Simulation summary

When CuMnP₂Y (I4̄m2) is calculated with PBEsol+SOC (remark: not the ground state), the net magnetic moment is 1.72 μB per formula unit.